DFT results

rhombohedral InPb₈Rb₅ [#166]; r2SCAN meta-GGA; unit-cell volume (hexagonal axes) 1691 Å³; number of formula units Z 3
EuCd2P2 [P-3m1]; HSE06 hybrid DFT; unit cell volume 117.8 Å³; number of atoms in the cell 5
tetragonal Al₂FeIr₂PdTi₂ [#115]; r2SCAN meta-GGA; cell volume 111.9 Å³; number of atoms in the cell 8
tetragonal AgCaInMgSe₄ [#82]; N12; volume of the conventional unit cell 458.6 Å³; number of atoms in the cell 16
trigonal AuLi₂Mg₆ [#164]; r2SCAN meta-GGA; volume of the conventional unit cell (Z = 1) 176.0 Å³
orthorhombic silica (SiO₂) [#46]; rigid-ion Morse (force field) (remark: doubtful); volume of the conventional unit cell (24 atoms) 455.0 Å³
KCuCl2 [I4/mcm]; r2SCAN meta-GGA; volume of the unit cell 418.1 Å³; number of atoms in the cell 16
cubic MgSeO₃·3H₂O [#198]; r2SCAN meta-GGA; cell volume (56 atoms) 563.9 Å³; volume per atom 10.07 Å³
monoclinic AsBe₂P₃Sn₂ [#5]; HSEsol; unit cell volume 317.9 Å³; number of formula units Z 2
trigonal Ba₂H₃N [#156]; r2SCAN meta-GGA; conventional cell volume (Z = 1) 112.7 Å³
cubic Cr₁₁Si₅ [#221]; GGA-PBEsol (remark: doubtful); cell volume V 181.8 Å³; number of formula units Z 1; volume per atom 11.36 Å³
monoclinic GeP₈Si₃Sn₂ [#6]; SevenNet-l3i5 (machine-learned potential); unit cell volume 345.3 Å³; number of formula units Z 1